| crystal | space group | case | functional | remark | unpaired electrons (charge +5) | unpaired electrons (charge +4) | unpaired electrons (charge +1) |
|---|---|---|---|---|---|---|---|
| V2Te2O9 | No. 14 | vanadium self-interstitial | r2SCAN with HSE06 band edges | further charges may be stable | 0.00 | 1 | 2 |